| Compound | Space group | Method | Result |
|---|---|---|---|
| ScSbS$_{3}$ | P2$_{1}$/m | HSE06+D3 | conventional cell volume 220.4 Å³; number of atoms in the cell 10 |
| MnIr3 | P2/m | SevenNet-l3i5 (machine-learned potential) | conventional cell volume (4 atoms) 55.48 Å³; volume per atom 13.87 Å³ |
| Sc$_{4}$ZrN$_{5}$ | I4/m | DFT-r2SCAN | conventional cell volume 229.8 Å³; number of formula units Z 2; volume per atom 11.49 Å³ |
| Ba5Nb2O9 | P63/mmc | DFT-HSE06 | conventional cell volume (32 atoms) 586.9 Å³ |
| Ra$_{2}$Pd$_{2}$AuTl | Cm | DFT-r2SCAN | conventional cell volume (12 atoms) 347.9 Å³ |
| TlCo3O6 | C2/m | r²SCAN+U | conventional cell volume 221.2 Å³; number of formula units Z 2 |
| cubic GaAs | - | PET-OMAD-S (machine-learned potential) | conventional cell volume 181.7 Å³; number of formula units Z 4 |
| WZ InP | - | DFT-PBEsol | conventional cell volume (4 atoms) 101.3 Å³ |
| TaHfC$_{2}$ | R3m | SevenNet-0 (machine-learned potential) | conventional cell volume (hexagonal axes, Z = 3) 145.1 Å³ |
| Hf$_{3}$Tc$_{2}$In | P4/mmm | DFT-r2SCAN | conventional cell volume 112.5 Å³; number of atoms in the cell 6; volume per atom 18.75 Å³ |
| ordered Sn$_{0.2}$Si$_{0.8}$ | R3m | DFT-PBEsol | conventional cell volume (hexagonal axes, 30 atoms) 678.8 Å³; volume per atom 22.63 Å³ |
| RbZnSb | P4/nmm | r²SCAN+rVV10 | conventional cell volume 182.3 Å³; number of formula units Z 2; volume per atom 30.39 Å³ |
| ordered Cd$_{0.5}$Zn$_{0.5}$Se | P3m1 | DFT-PBEsol | conventional cell volume 100.8 Å³; number of atoms in the cell 4 |
| TiPt$_{3}$S$_{6}$Te$_{2}$ | P3m1 | r²SCAN+D3(BJ) | conventional cell volume 244.9 Å³; number of atoms in the cell 12 |
| TiNbCo4Al2 | R-3m | PET-OMat-S (machine-learned potential) | conventional cell volume (hexagonal axes, 24 atoms) 308.4 Å³; volume per atom 12.85 Å³ |
| K2MnFCl4 | P4/mmm | SevenNet-0 (machine-learned potential) | conventional cell volume (8 atoms) 211.4 Å³ |